First-principles data

crystal & space group & functional & result \\
\hline
Sr5Ca2 & C2/m & r2SCAN+D4 & volume of the conventional unit cell (14 atoms) 729.1 Å³ \\
TiCu$_2$ & No. 227 & DFT-r2SCAN & unit-cell volume 323.8 Å³; number of atoms in the cell 24 \\